Simulation summary

| crystal | symmetry | case | theory | remark | result |
|---|---|---|---|---|---|
| CaAgVO₄ | Pnma | electrons | r2SCAN with spin–orbit coupling | - | 900 K Seebeck coefficient when doped to 1e+18 carriers per cubic centimeter -755 uV/K; 900 K Seebeck coefficient when doped to 1e+19 carriers per cubic centimeter -557 uV/K; 900 K Seebeck coefficient when doped to 1e+20 carriers per cubic centimeter -360 uV/K; 900 K Seebeck coefficient when doped to 1e+21 carriers per cubic centimeter -172 uV/K |
| PbZnF6 | R-3 | holes | HSE06 with spin–orbit coupling | - | 900 K Seebeck coefficient when doped to 1e+18 carriers per cubic centimeter 838 uV/K; 900 K Seebeck coefficient when doped to 1e+19 carriers per cubic centimeter 640 uV/K; 900 K Seebeck coefficient when doped to 1e+20 carriers per cubic centimeter 441 uV/K; 900 K Seebeck coefficient when doped to 1e+21 carriers per cubic centimeter 242 uV/K |
| Zr3TiS8 | R-3m | electrons | r2SCAN with spin–orbit coupling | The undoped crystal's own electrons and holes change the coefficient by 10 μV/K or more up to 10¹⁸ per cm³ at 600 K and up to 10¹⁹ at 900 K, and the second set's often at heavier doping and lower temperature too. Those values hang on the gap, and on giving electrons and holes the same relaxation time. r2SCAN usually makes a gap too narrow. HSE06 gives these bands a gap of 1.28 eV | 900 K Seebeck coefficient when doped to 1e+18 carriers per cubic centimeter -86 uV/K; 900 K Seebeck coefficient when doped to 1e+19 carriers per cubic centimeter -454 uV/K; 900 K Seebeck coefficient when doped to 1e+20 carriers per cubic centimeter -326 uV/K; 900 K Seebeck coefficient when doped to 1e+21 carriers per cubic centimeter -154 uV/K |
| RhSbO₄ | I4₁md | electrons | r2SCAN with spin–orbit coupling | The undoped crystal's own electrons and holes change the coefficient by 10 μV/K or more up to 10¹⁹ per cm³ at 900 K, and the second set's often at heavier doping and lower temperature too. Those values hang on the gap, and on giving electrons and holes the same relaxation time. r2SCAN usually makes a gap too narrow. HSE06 gives these bands a gap of 1.98 eV | 900 K Seebeck coefficient when doped to 1e+18 carriers per cubic centimeter -392 uV/K; 900 K Seebeck coefficient when doped to 1e+19 carriers per cubic centimeter -354 uV/K; 900 K Seebeck coefficient when doped to 1e+20 carriers per cubic centimeter -194 uV/K; 900 K Seebeck coefficient when doped to 1e+21 carriers per cubic centimeter -122 uV/K |
| Cu2Ga2Te3S | C2 | holes | r2SCAN with spin–orbit coupling | The undoped crystal's own electrons and holes change the coefficient by 10 μV/K or more up to 10¹⁸ per cm³ at 900 K, and the second set's often at heavier doping and lower temperature too. Those values hang on the gap, and on giving electrons and holes the same relaxation time. r2SCAN usually makes a gap too narrow. HSE06 gives these bands a gap of 1.36 eV | 900 K Seebeck coefficient when doped to 1e+18 carriers per cubic centimeter 339 uV/K; 900 K Seebeck coefficient when doped to 1e+19 carriers per cubic centimeter 445 uV/K; 900 K Seebeck coefficient when doped to 1e+20 carriers per cubic centimeter 264 uV/K; 900 K Seebeck coefficient when doped to 1e+21 carriers per cubic centimeter 126 uV/K |
| caesium tetrachloroaurate | C2/c | holes | HSE06 with spin–orbit coupling | - | 900 K Seebeck coefficient when doped to 1e+18 carriers per cubic centimeter 812 uV/K; 900 K Seebeck coefficient when doped to 1e+19 carriers per cubic centimeter 614 uV/K; 900 K Seebeck coefficient when doped to 1e+20 carriers per cubic centimeter 415 uV/K; 900 K Seebeck coefficient when doped to 1e+21 carriers per cubic centimeter 217 uV/K |
| sodium aluminum hexafluoride | Immm | electrons | r2SCAN with spin–orbit coupling | - | 900 K Seebeck coefficient when doped to 1e+18 carriers per cubic centimeter -568 uV/K; 900 K Seebeck coefficient when doped to 1e+19 carriers per cubic centimeter -371 uV/K; 900 K Seebeck coefficient when doped to 1e+20 carriers per cubic centimeter -184 uV/K |
| Ba₄ZrTi₃O₁₂ | R3̄m | holes | r2SCAN with spin–orbit coupling | - | 900 K Seebeck coefficient when doped to 1e+18 carriers per cubic centimeter 792 uV/K; 900 K Seebeck coefficient when doped to 1e+19 carriers per cubic centimeter 594 uV/K; 900 K Seebeck coefficient when doped to 1e+20 carriers per cubic centimeter 396 uV/K; 900 K Seebeck coefficient when doped to 1e+21 carriers per cubic centimeter 208 uV/K |